According to r2SCAN meta-GGA, the (102) facet of bismuth copper oxytelluride (P4/nmm) (CuO termination above Te) has a workfunction of 4.02 eV.